With r²SCAN, we obtain for LaAl₈ (I4/mmm) an unscreened free-carrier plasma energy ħω_p of 6.45 eV, a minimum unscreened plasma energy over polarizations of 6.21 eV, an energy of the lowest plasmon mode of 14.37 eV, a −ε_1/ε_2 at 633 nm of 0.92, a solar absorptance of an opaque sample of 20 % and a T_vis of a 10 nm film of 11 %.
Calculations on Ti₃Ni₃GeSi₂ (P-62m) with r²SCAN yield an unscreened free-carrier plasma energy ħω_p of 1.83 eV, a minimum unscreened plasma energy over polarizations of 1.52 eV, an energy of the lowest plasmon mode of 18.73 eV, a solar absorptance of an opaque sample of 47 %, a T_vis of a 10 nm film of 23 % and a width of the photon-energy range with hyperbolic dispersion of 0.00 eV.
Calculations on HfPo (P6₃/mmc) with r²SCAN yield an unscreened free-carrier plasma energy ħω_p of 2.95 eV, a minimum unscreened plasma energy over polarizations of 2.86 eV, an energy of the lowest plasmon mode of 18.27 eV, a solar absorptance of an opaque sample of 44 %, a T_vis of a 10 nm film of 21 % and a width of the photon-energy range with hyperbolic dispersion of 0.00 eV.
With r²SCAN, we obtain for CaPtZnGa₂ (Imm2) an unscreened free-carrier plasma energy ħω_p of 6.05 eV, a minimum unscreened plasma energy over polarizations of 5.75 eV, an energy of the lowest plasmon mode of 12.96 eV, a −ε_1/ε_2 at 633 nm of 0.59, a solar absorptance of an opaque sample of 31 % and a T_vis of a 10 nm film of 25 %.
Calculations on Ca₂Ni₄CuGe₃ (P-4m2) with r²SCAN yield an unscreened free-carrier plasma energy ħω_p of 4.70 eV, a minimum unscreened plasma energy over polarizations of 3.81 eV, an energy of the lowest plasmon mode of 14.58 eV, a −ε_1/ε_2 at 633 nm of 0.52, a solar absorptance of an opaque sample of 36 % and a T_vis of a 10 nm film of 34 %.
With r2SCAN+rVV10, we obtain for La₂BiSe (R-3m) an unscreened free-carrier plasma energy ħω_p of 3.43 eV, a minimum unscreened plasma energy over polarizations of 3.38 eV, an energy of the lowest plasmon mode of 1.17 eV, a width of the transparent region above the plasmon frequency of 0.00 eV, a solar absorptance of an opaque sample of 64 % and a T_vis of a 10 nm film of 48 %.
With r²SCAN, we obtain for ordered AgGa₁.₅Al₀.₅ (C2/m) an unscreened free-carrier plasma energy ħω_p of 5.53 eV, a minimum unscreened plasma energy over polarizations of 4.58 eV, an energy of the lowest plasmon mode of 11.90 eV, a −ε_1/ε_2 at 633 nm of 0.71, a solar absorptance of an opaque sample of 23 % and a T_vis of a 10 nm film of 12 %.
With r²SCAN, we obtain for TaCuAl (Amm2) an unscreened free-carrier plasma energy ħω_p of 2.49 eV, a minimum unscreened plasma energy over polarizations of 2.03 eV, an energy of the lowest plasmon mode of 18.62 eV, a −ε_1/ε_2 at 633 nm of 0.16, a solar absorptance of an opaque sample of 41 % and a T_vis of a 10 nm film of 24 %.
Calculations on Au2ZrGa (Fm-3m) with r²SCAN yield an unscreened free-carrier plasma energy ħω_p of 5.64 eV, an energy of the lowest plasmon mode of 12.88 eV, a −ε_1/ε_2 at 633 nm of 0.51, a solar absorptance of an opaque sample of 37 %, a T_vis of a 10 nm film of 26 % and an average interband dielectric loss factor ε″ over the 800–2500 nm band of 29.
With r²SCAN, we obtain for La₃Ag₉Zn₂ (Immm) an unscreened free-carrier plasma energy ħω_p of 3.53 eV, a minimum unscreened plasma energy over polarizations of 3.00 eV, an energy of the lowest plasmon mode of 10.07 eV, a −ε_1/ε_2 at 633 nm of 0.71, a solar absorptance of an opaque sample of 32 % and a T_vis of a 10 nm film of 32 %.
Calculations on Sr₂Au₄AlGe₃ (P-4m2) with r²SCAN yield an unscreened free-carrier plasma energy ħω_p of 5.21 eV, a minimum unscreened plasma energy over polarizations of 4.76 eV, an energy of the lowest plasmon mode of 12.94 eV, a −ε_1/ε_2 at 633 nm of 0.26, a solar absorptance of an opaque sample of 39 % and a T_vis of a 10 nm film of 32 %.
Calculations on Hf₃CTe (Cmcm) with r²SCAN yield an unscreened free-carrier plasma energy ħω_p of 2.63 eV, a minimum unscreened plasma energy over polarizations of 2.09 eV, an energy of the lowest plasmon mode of 18.95 eV, a solar absorptance of an opaque sample of 46 %, a T_vis of a 10 nm film of 29 % and a width of the photon-energy range with hyperbolic dispersion of 0.00 eV.
Calculations on Ba₂Au₆InAl (C2/m) with r²SCAN yield an unscreened free-carrier plasma energy ħω_p of 3.59 eV, a minimum unscreened plasma energy over polarizations of 3.09 eV, an energy of the lowest plasmon mode of 7.65 eV, a −ε_1/ε_2 at 633 nm of 0.52, a solar absorptance of an opaque sample of 37 % and a T_vis of a 10 nm film of 32 %.
With r²SCAN, we obtain for La₆CN₃F₂ (C2/m) an unscreened free-carrier plasma energy ħω_p of 3.88 eV, a minimum unscreened plasma energy over polarizations of 3.73 eV, an energy of the lowest plasmon mode of 11.76 eV, a solar absorptance of an opaque sample of 56 %, a T_vis of a 10 nm film of 73 % and a width of the photon-energy range with hyperbolic dispersion of 0.00 eV.
With r²SCAN, we obtain for La2Rh3Ga5 (Ibam) an unscreened free-carrier plasma energy ħω_p of 2.52 eV, a minimum unscreened plasma energy over polarizations of 2.17 eV, an energy of the lowest plasmon mode of 13.62 eV, a −ε_1/ε_2 at 633 nm of 0.06, a solar absorptance of an opaque sample of 45 % and a T_vis of a 10 nm film of 31 %.
With r²SCAN, we obtain for Mg₈Pd₂In₃ (Cmmm) an unscreened free-carrier plasma energy ħω_p of 5.26 eV, a minimum unscreened plasma energy over polarizations of 3.92 eV, an energy of the lowest plasmon mode of 10.65 eV, a −ε_1/ε_2 at 633 nm of 0.92, a solar absorptance of an opaque sample of 24 % and a T_vis of a 10 nm film of 23 %.
With r²SCAN, we obtain for TaCoGa (P-6m2) an unscreened free-carrier plasma energy ħω_p of 4.55 eV, a minimum unscreened plasma energy over polarizations of 3.68 eV, an energy of the lowest plasmon mode of 19.55 eV, a solar absorptance of an opaque sample of 46 %, a T_vis of a 10 nm film of 19 % and a width of the photon-energy range with hyperbolic dispersion of 0.00 eV.
Calculations on Hf₂Pd₉Al (P4/mmm) with r²SCAN yield an unscreened free-carrier plasma energy ħω_p of 3.07 eV, a minimum unscreened plasma energy over polarizations of 2.86 eV, a solar absorptance of an opaque sample of 45 %, a T_vis of a 10 nm film of 11 %, a width of the photon-energy range with hyperbolic dispersion of 0.00 eV and an average interband dielectric loss factor ε″ over the 800–2500 nm band of 17.
Calculations on ScRh6Sn4 (P-6m2) with r²SCAN yield an unscreened free-carrier plasma energy ħω_p of 3.04 eV, a minimum unscreened plasma energy over polarizations of 2.88 eV, an energy of the lowest plasmon mode of 15.77 eV, a −ε_1/ε_2 at 633 nm of 0.09, a solar absorptance of an opaque sample of 44 % and a T_vis of a 10 nm film of 28 %.
With r²SCAN, we obtain for ZrNb₂Ru₃ (P4/mmm) an unscreened free-carrier plasma energy ħω_p of 4.95 eV, a minimum unscreened plasma energy over polarizations of 4.46 eV, an energy of the lowest plasmon mode of 11.32 eV, a solar absorptance of an opaque sample of 41 %, a T_vis of a 10 nm film of 16 % and a width of the photon-energy range with hyperbolic dispersion of 0.00 eV.
With r²SCAN, we obtain for AlZr₄N₂S (P-6m2) an unscreened free-carrier plasma energy ħω_p of 3.95 eV, a minimum unscreened plasma energy over polarizations of 2.51 eV, an energy of the lowest plasmon mode of 16.10 eV, a solar absorptance of an opaque sample of 42 %, a T_vis of a 10 nm film of 24 % and a width of the photon-energy range with hyperbolic dispersion of 0.00 eV.
With r²SCAN, we obtain for RhPt₅Zn₄ (P4/mmm) an unscreened free-carrier plasma energy ħω_p of 6.14 eV, a minimum unscreened plasma energy over polarizations of 5.30 eV, a −ε_1/ε_2 at 633 nm of 0.31, a solar absorptance of an opaque sample of 32 %, a T_vis of a 10 nm film of 24 % and a width of the photon-energy range with hyperbolic dispersion of 0.00 eV.
With r²SCAN, we obtain for YBi2TaO8 (Cmmm) an unscreened free-carrier plasma energy ħω_p of 1.66 eV, a minimum unscreened plasma energy over polarizations of 0.89 eV, an energy of the lowest plasmon mode of 1.46 eV, a width of the transparent region above the plasmon frequency of 0.88 eV, a solar absorptance of an opaque sample of 77 % and a T_vis of a 10 nm film of 84 %.
With r²SCAN, we obtain for CaNi2Sb2 (P4/nmm) an unscreened free-carrier plasma energy ħω_p of 4.25 eV, a minimum unscreened plasma energy over polarizations of 3.26 eV, an energy of the lowest plasmon mode of 14.91 eV, a −ε_1/ε_2 at 633 nm of 0.20, a solar absorptance of an opaque sample of 44 % and a T_vis of a 10 nm film of 45 %.
With r²SCAN, we obtain for ordered Ba₀.₅Sr₀.₅Cu₅ (Pmmm) an unscreened free-carrier plasma energy ħω_p of 4.40 eV, a minimum unscreened plasma energy over polarizations of 3.41 eV, an energy of the lowest plasmon mode of 7.03 eV, a −ε_1/ε_2 at 633 nm of 0.75, a solar absorptance of an opaque sample of 31 % and a T_vis of a 10 nm film of 39 %.
With r²SCAN, we obtain for CaAu₄Ga₂Al (R-3m) an unscreened free-carrier plasma energy ħω_p of 6.00 eV, a minimum unscreened plasma energy over polarizations of 3.33 eV, an energy of the lowest plasmon mode of 11.62 eV, a −ε_1/ε_2 at 633 nm of 0.37, a solar absorptance of an opaque sample of 27 % and a T_vis of a 10 nm film of 19 %.
Calculations on MgRh6Zn5 (Immm) with r²SCAN yield an unscreened free-carrier plasma energy ħω_p of 6.41 eV, a minimum unscreened plasma energy over polarizations of 6.29 eV, an energy of the lowest plasmon mode of 16.00 eV, a −ε_1/ε_2 at 633 nm of 0.16, a solar absorptance of an opaque sample of 34 % and a T_vis of a 10 nm film of 34 %.
Calculations on Y5Cu2Bi (I4/mcm) with r²SCAN yield an unscreened free-carrier plasma energy ħω_p of 2.12 eV, a minimum unscreened plasma energy over polarizations of 1.98 eV, an energy of the lowest plasmon mode of 13.06 eV, a −ε_1/ε_2 at 633 nm of 0.35, a solar absorptance of an opaque sample of 47 % and a T_vis of a 10 nm film of 45 %.
Calculations on BaMgGa₃ (I-4m2) with r²SCAN yield an unscreened free-carrier plasma energy ħω_p of 4.05 eV, a minimum unscreened plasma energy over polarizations of 3.25 eV, an energy of the lowest plasmon mode of 11.69 eV, a solar absorptance of an opaque sample of 43 %, a T_vis of a 10 nm film of 19 % and a width of the photon-energy range with hyperbolic dispersion of 0.00 eV.
With r²SCAN, we obtain for Sr2Pd3Ga5 (Ibam) an unscreened free-carrier plasma energy ħω_p of 3.40 eV, a minimum unscreened plasma energy over polarizations of 2.82 eV, an energy of the lowest plasmon mode of 12.56 eV, a −ε_1/ε_2 at 633 nm of 0.94, a solar absorptance of an opaque sample of 33 % and a T_vis of a 10 nm film of 36 %.
Calculations on La₅MgAl₃ (P6₃/mcm) with r²SCAN yield an unscreened free-carrier plasma energy ħω_p of 2.19 eV, a minimum unscreened plasma energy over polarizations of 2.01 eV, an energy of the lowest plasmon mode of 12.00 eV, a −ε_1/ε_2 at 633 nm of 0.27, a solar absorptance of an opaque sample of 38 % and a T_vis of a 10 nm film of 21 %.
With r²SCAN, we obtain for Sc₂Pt₃AuSi₄ (P-4m2) an unscreened free-carrier plasma energy ħω_p of 5.03 eV, a minimum unscreened plasma energy over polarizations of 4.14 eV, an energy of the lowest plasmon mode of 18.75 eV, a solar absorptance of an opaque sample of 45 %, a T_vis of a 10 nm film of 30 % and a width of the photon-energy range with hyperbolic dispersion of 0.00 eV.